DFT results

With r2SCAN+rVV10, we obtain for AgHgSI in P212121 a conventional cell volume of 462.9 Å³, a number of formula units Z of 4 and a volume per atom of 28.93 Å³. With DFT-PBEsol, we obtain for barium aluminum niobate in P4/mmm a conventional cell volume (10 atoms) of 126.7 Å³. Calculations on cadmium dichloride in R-3m with r2SCAN+rVV10 yield a conventional cell volume (hexagonal axes, Z = 3) of 222.0 Å³. Calculations on Cu4K4Se3S in Imm2 with DFT-r2SCAN yield a conventional cell volume of 562.7 Å³ and a number of formula units Z of 2. Calculations on C7H7ClN4O in P-1 with r2SCAN+rVV10 yield a conventional cell volume (Z = 4) of 808.0 Å³. Calculations on SrMg2Zn2 in I4/mmm with DFT-PBEsol yield a conventional cell volume of 234.4 Å³ and a number of atoms in the cell of 10. With MACE-MPA-0 (machine-learned potential), we obtain for WN in P63mc (remark: doubtful) a conventional cell volume of 159.1 Å³ and a number of atoms in the cell of 16. Calculations on bismuth disulfide in P6_3/mmc with r2SCAN+D3(BJ) yield a conventional cell volume (6 atoms) of 144.4 Å³ and a volume per atom of 24.07 Å³. With DFT-PBEsol, we obtain for zinc-blende GaAs in F-43m a conventional cell volume of 181.4 Å³ and a number of atoms in the cell of 8. Calculations on Ni3Ti3O8 in R-3m with CHGNet 0.3.0 (machine-learned potential) yield a conventional cell volume (hexagonal axes, Z = 3) of 464.7 Å³. With DFT-PBEsol, we obtain for Sn3Si3C2 in P3m1 a conventional cell volume of 140.1 Å³ and a number of formula units Z of 1. With DFT-PBEsol, we obtain for SnAl2BaO6 in I-42m a conventional cell volume of 217.5 Å³ and a number of formula units Z of 2. Calculations on zinc-blende indium monoarsenide in F-43m with PET-OMat-S (machine-learned potential) yield a conventional cell volume (8 atoms) of 237.5 Å³. With DFT-r2SCAN, we obtain for Au3Nb in P4/nmm a conventional cell volume of 142.1 Å³ and a number of formula units Z of 2. With DFT-r2SCAN, we obtain for BeP2O5F2 in I213 a conventional cell volume (120 atoms) of 3406 Å³ and a volume per atom of 28.38 Å³. With DFT-r2SCAN, we obtain for Sc5C2Br9 in P-1 a conventional cell volume (Z = 2) of 849.3 Å³. With DFT-PBEsol, we obtain for WRh3 in Pmmn a conventional cell volume (Z = 2) of 111.1 Å³. With DFT-r2SCAN, we obtain for InB3AsPSb2 in I212121 a conventional cell volume (Z = 4) of 597.3 Å³ and a volume per atom of 18.67 Å³. Calculations on InCuBaF7 in C2/c with r2SCAN+U yield a conventional cell volume (Z = 4) of 567.6 Å³. With DFT-PBE, we obtain for high-pressure hexagonal dilithium carbonate a conventional cell volume of 100.2 Å³ and a number of atoms in the cell of 12. Calculations on Ga2CdSiAs4 in I-42m with r2SCAN+rVV10 yield a conventional cell volume (Z = 2) of 369.6 Å³. With GAM, we obtain for Ge3Sn6C in R3m a conventional cell volume (hexagonal axes, Z = 3) of 910.7 Å³ and a volume per atom of 30.36 Å³. Calculations on rutile niobium(IV) oxide with DFT-HSE06 yield a conventional cell volume of 69.64 Å³ and a number of formula units Z of 2. Calculations on Ba3Sb4O in P21/c with r2SCAN+rVV10 yield a conventional cell volume (32 atoms) of 1079 Å³.